Simulation summary

Compound & Theory & Remark & Result \\
\hline
tetragonal Sr$_{2}$ZnN$_{2}$(001)/cubic antiperovskite Sr$_{3}$BiN(100) junction & r2SCAN+rVV10 & - & interface separation energy 0.82 J/m^2; shortest film–substrate distance 2.48 Å; interfacial dipole energy -0.60 eV \\
rhombohedral RbNdS$_{2}$(0001)/rhombohedral bismuth telluride (0001) junction & r2SCAN+rVV10 & - & interface separation energy 0.217 J/m^2; shortest film–substrate distance 3.89 Å; interfacial dipole energy -1.87 eV \\
bcc chromium(100)/cubic lanthanum monoselenide (100) junction & r2SCAN+rVV10 & - & interface separation energy 1.17 J/m^2; shortest film–substrate distance 3.15 Å; ΔΦ (Cr relative to LaSe) 1.48 eV \\
P42/mnm MoO2(100) on P63/mmc Ru(0001), fit 2 & r2SCAN+rVV10 & - & interface separation energy 2.56 J/m^2; shortest film–substrate distance 2.05 Å; ΔΦ (MoO$_{2}$ relative to Ru) 1.10 eV \\
P-3m1 BaMg2P2(10-11) on P-4m2 AlInAs2(100) [zincblende (110)] & r2SCAN+rVV10 & - & interface separation energy 0.57 J/m^2; shortest film–substrate distance 2.49 Å; interfacial dipole energy -1.80 eV \\
Pmn21 TaIrTe4(001) on C2/m CuAl(001) & r2SCAN+rVV10 & - & interface separation energy 0.931 J/m^2; shortest film–substrate distance 2.46 Å; ΔΦ (TaIrTe$_{4}$ relative to CuAl) 0.0730 eV \\
monoclinic Mg$_{3}$P$_{2}$O$_{8}$(011)/tetragonal barium titanate (210) junction & r2SCAN+rVV10 & - & interface separation energy 0.91 J/m^2; shortest film–substrate distance 1.93 Å; interfacial dipole energy 1.57 eV \\
I4/mcm Fe2B(001) on P-421m AgYTe2(001) & r2SCAN+rVV10 & this method failed a lab check: work of separation & interface separation energy 1.39 J/m^2 \\
cubic Mo$_{3}$Ge(110)/face-centered cubic aluminum(110) junction & r2SCAN+rVV10 & - & interface separation energy 4.54 J/m^2; shortest film–substrate distance 2.55 Å; ΔΦ (Mo$_{3}$Ge relative to Al) -0.167 eV \\
body-centered cubic molybdenum(110)/ζ-Fe2N-type ditungsten carbide (111) junction & r2SCAN+rVV10 & - & interface separation energy 5.08 J/m^2; shortest film–substrate distance 2.17 Å; ΔΦ (Mo relative to W$_{2}$C) 0.21 eV \\
antifluorite potassium sulfide (110)/brownmillerite dicalcium aluminate (010) junction & r2SCAN+rVV10 & - & interface separation energy 1.17 J/m^2; shortest film–substrate distance 2.38 Å; interfacial dipole energy -1.79 eV \\
hexagonal Ta$_{2}$GaC(0001)/hexagonal molybdenum ditelluride (0001) junction & r2SCAN+rVV10 & this method failed a lab check: work of separation & interface separation energy 1.66 J/m^2 \\